compound, symmetry, method, magnetic moment per atom [μ_B/atom]
FeMn4Ge3N8, "P-4, #81", r²SCAN, 0.25